| formula | symmetry | functional | result |
|---|---|---|---|
| ZrTi2O2 | Cmmm | DFT-r2SCAN | unit-cell volume 122.4 Å³; number of atoms in the cell 10 |
| InAu2SnBi | C2/m | SOGGA | unit-cell volume (20 atoms) 482.5 Å³ |